## Ca₂Ir₃ZnSi₄ (space group P-4m2, #115)
DFT (r2SCAN) results
field gradient Vzz (Ca): 1.72 ×10²¹ V/m²
field gradient's asymmetry (Ca): 0.36
quadrupole coupling size (Ca): 1.70 MHz
highest NQR line (Ca): 0.359 MHz
field gradient Vzz (Zn): 1.98 ×10²¹ V/m²
field gradient's asymmetry (Zn): 0.00

## BaSrCl₄ (space group R-3m, #166)
r2SCAN+rVV10 results
electron density of states mass: 2.0 m_e
effective density of conduction states at 300 K: 6.8e+19 per cm³
distance to the next conduction band: 0.49 eV
hole mass: 1.4 m_e
hole density of states mass: 4.5 m_e
effective density of valence states at 300 K: 2.4e+20 per cm³

## β-MoGe₂
DFT (r2SCAN) results
rms displacement along one axis at 0 K (Mo): 0.031 Å
rms displacement along one axis at 0 K (Ge): 0.037 Å

## TiNbSi (space group P4/nmm)
hybrid DFT (HSE06) results
lowest optical phonon at the zone centre (negative if imaginary): 143.9 cm⁻¹

## K₂UB₂O₇ (space group C2/c, #15)
DFT (r2SCAN) results
electrons per atom (filled shells, K 3p): 6.0
band centre from the valence band top (filled shells, K 3p): -11.24 eV
electrons per atom (filled shells, U 6d): 1.7
band centre from the valence band top (filled shells, U 6d): -3.30 eV
electrons per atom (filled shells, U 5f): 2.5
band centre from the valence band top (filled shells, U 5f): -1.67 eV

## Heusler Ni₂ZrIn (space group Fm-3m, #225), gap: HSE06, wavelength: 365, period: 100, width: 30, height: 200
r2SCAN, with independent particles results
film's refractive index n at 365 nm: 3.24
film's extinction coefficient k at 365 nm: 2.26

## Sc₅Si₃/ZnSe(110)
r2SCAN with HSE06 band edges results
remark: this method failed its lab check
electron barrier: 0.41 eV
hole barrier: 1.88 eV

## zinc-blende GaSb (space group F-43m)
DFT (r2SCAN) results
energy of formation: -0.2 eV per atom
measured: formation enthalpy = -0.2168 eV/atom (298 K)

## SrAu2ZnGa (space group I-4m2)
DFT (r2SCAN) results
remark: metallic, and in good metals electrons carry most of the heat
bulk over shear modulus: 4.54
longitudinal sound speed: 3.18 km/s
transverse sound speed: 1.31 km/s
mean sound speed: 1.48 km/s
Debye temperature: 159 K
minimum lattice thermal conductivity: 0.42 W/(m K)

## a-Si₀.₉₃Ti₀.₀₇O₁.₂₆N₀.₄₉
hybrid DFT (HSE06) results
remark: a learned potential made the glass
calculated gap with tail states: 3.625 eV

## ScAlN₂(100) [wurtzite (11-20)]/OsP₂(001) interface
r2SCAN+rVV10 with HSE06 band edges results
valence offset (film less substrate): -1.61 eV
conduction offset (film less substrate): 1.22 eV

## Ba₄In₆O₁₃ (010) surface (space group Iba2, #45)
DFT (r2SCAN) results
surface energy: 1.1 J/m²